First-principles data

| Crystal | Space group | Functional | L* (CIELAB colour) | a* value | b* | Chroma (C*$_{ab}$) |
|---|---|---|---|---|---|---|
| Nb$_5$H$_4$ | I4/m | r2SCAN | 78 | 0.00 | 3 | 3 |
| Y$_4$GeSiC | Cmcm | r2SCAN | 74 | -2 | 6 | 7 |
| Cu$_3$BaAs$_2$ | C2/m | r2SCAN | 68 | -2 | -2 | 2 |
| Pd$_{12}$HfLa$_3$ | P4/mmm | r2SCAN | 79 | -3 | 2 | 4 |